Calculated properties

manganese(III) arsenate [P1̄] by r2SCAN+U → cell volume V 152.0 Å³, number of formula units Z 2
WTiC [P3̄m1] by DFT-r2SCAN → cell volume V 75.53 Å³, number of atoms in the cell 6